Crystal; Symmetry; Case; Functional; Lowest optical phonon at the zone centre (negative if imaginary) [cm⁻¹]
NaGaAs; C2/m; -3% (001) biaxial strain; DFT-HSE06; 79.65